Computed values

Sc4BBrCl4 in C2/m by DFT (r2SCAN) -> cell volume (Z = 2) 429.5 Å³
PdPb2 in I4/mcm by DFT (PBE) -> cell volume (Z = 4) 291.0 Å³
Zn4Te3O in P-43m by DFT (r2SCAN) -> unit-cell volume 187.5 Å³, number of atoms in the cell 8
P in R-3m by rVV10 -> unit cell volume (hexagonal axes, 24 atoms) 613.8 Å³
YZnAsO in P4/nmm by SevenNet-l3i5 (machine-learned potential) -> unit cell volume 141.4 Å³, number of formula units Z 2, volume per atom 17.67 Å³
Rb4Th2(P2Se6)3 in P-1 by r²SCAN+rVV10 -> volume of the conventional unit cell 1726 Å³, number of atoms in the cell 60, volume per atom 28.76 Å³
spinel ZnFe2O4 in Fd-3m by r²SCAN+U -> unit cell volume 603.1 Å³, number of atoms in the cell 56
TiTaNbC3 in P3m1 by DFT-LDA -> cell volume 62.68 Å³, number of atoms in the cell 6, volume per atom 10.45 Å³
LaMoO4 in I41/a by DFT (r2SCAN) -> volume of the unit cell 341.8 Å³, number of formula units Z 4
pyrite-type RuS2 in Pa-3 by DFT (PBEsol) -> unit cell volume (12 atoms) 173.6 Å³
CaC2-type LuC2 by DFT (r2SCAN) -> unit cell volume 76.20 Å³, number of formula units Z 2, volume per atom 12.70 Å³
Nb2Mo4Al3C3 in C2/c by DFT (r2SCAN) -> volume of the conventional unit cell 654.2 Å³, number of formula units Z 4, volume per atom 13.63 Å³
Sc3Zn4Si2 in P-62m by PET-OMat-S (machine-learned potential) -> unit cell volume 151.6 Å³, number of formula units Z 1
L12 Pt3Pb in Pm-3m by LAK -> volume of the unit cell (4 atoms) 73.41 Å³, volume per atom 18.35 Å³
Ca2VO3 in P-3m1 by hybrid DFT (HSE06) -> unit-cell volume 73.56 Å³, number of atoms in the cell 6, volume per atom 12.26 Å³
Mn2GaAl in I4/mmm by DFT (r2SCAN) -> conventional cell volume 112.0 Å³, number of atoms in the cell 8
Zn2SnSe2S2 in P2 by PET-MAD-S 1.6 (machine-learned potential) -> volume of the conventional unit cell (7 atoms) 167.8 Å³
Mg2CdZnO4 in P4mm by PW91 -> unit cell volume (8 atoms) 88.11 Å³, volume per atom 11.01 Å³
InS in I4/mcm by DFT-LDA -> volume of the unit cell (16 atoms) 371.5 Å³
HfIrSn in F-43m by DFT (r2SCAN) -> unit cell volume 253.8 Å³, number of atoms in the cell 12
Ti2PdCoZn2In2 in P-4m2 by DFT (r2SCAN) -> unit cell volume 124.3 Å³, number of formula units Z 1
Ba2ScBiO6 in P4/mmm by MACE-MPA-0 (machine-learned potential) -> unit cell volume 155.1 Å³, number of formula units Z 1, volume per atom 15.51 Å³
Na15CuSi16O16N16 in P1 by DFT (r2SCAN) -> unit cell volume 737.3 Å³, number of atoms in the cell 64
BaPbZr2O6 in Cm by DFT (PBEsol) -> unit cell volume 290.1 Å³, number of formula units Z 2